DFT results

[MACE-MPA-0 (machine-learned potential)] GaAuTe2 (space group I-42d): unit cell volume (Z = 4) = 498.6 Å³
[HSE03] HfTiZr4Si4 (space group P4/m): unit cell volume (10 atoms) = 180.0 Å³
[PET-MAD-S 1.6 (machine-learned potential)] Cd6SSe5 (space group Cmmm): unit cell volume (Z = 2) = 539.4 Å³
[r²SCAN+rVV10] BaSrAs (space group F-43m): unit cell volume = 441.5 Å³, number of atoms in the cell = 12